Computed values

Crystal, Space group, Theory, Result
Ca2 La1 Ru1 Sr1, "P4/mmm, tetragonal", r²SCAN+rVV10, unit cell volume (5 atoms) 178.4 Å³
Hg1 Li2 Sn1, "F-43m, cubic", PBEsol, unit cell volume (16 atoms) 303.2 Å³
Ca3 Mn1 O4, "R-3m, rhombohedral", r²SCAN, unit cell volume (hexagonal axes) 310.8 Å³; number of formula units Z 3
Cu6 Ga6 La1, "Immm, orthorhombic", r²SCAN, unit cell volume (26 atoms) 386.6 Å³; volume per atom 14.87 Å³
Cs2BiSbN2, Cm, HSEsol, unit cell volume 443.5 Å³; number of formula units Z 2
lithium fluorosulfonate (LiSO3F), "C2/m, monoclinic", rev-vdW-DF2, unit cell volume (24 atoms) 311.3 Å³
Y2Pd3ZnSi4, P-4m2, OFR2, unit cell volume (10 atoms) 168.2 Å³
Be5CdTe6, P31m, r²SCAN, unit cell volume (12 atoms) 293.1 Å³; volume per atom 24.43 Å³
C1 S1 Y2, "R-3m, rhombohedral", r²SCAN, unit cell volume (hexagonal axes) 228.5 Å³; number of formula units Z 3
Bi1 O6 Ru1 Ti1, "P312, trigonal", r²SCAN, unit cell volume 113.7 Å³; number of formula units Z 1
CsTlPbF4, I4mm, r²SCAN, unit cell volume (14 atoms) 330.1 Å³; volume per atom 23.58 Å³
KYZnCl6, P312, BEEF-vdW, unit cell volume (Z = 1) 270.2 Å³